Task: estimate the DFT (r2SCAN) result for MoHfC2 in R3m, no. 160.
Answer: distance to the convex hull 103 meV/atom, cohesive energy 7.33 eV/atom, electronic DOS g(EF) 0.02 per eV per atom, bare Sommerfeld coefficient 0.24 mJ/(mol K²), crystal density 10.86 g/cm³ and E_form (SOC) -0.528 eV/atom

Q: What does DFT (r2SCAN) give for Au4Ag5Pd in P4/mmm, no. 123?
A: The distance to the convex hull is 18 meV/atom, the cohesive energy is 3.29 eV/atom, the electronic DOS g(EF) is 0.28 per eV per atom, the bare Sommerfeld coefficient is 6.6 mJ/(mol K²), the crystal density is 13.94 g/cm³ and the E_form (SOC) is -0.079 eV/atom.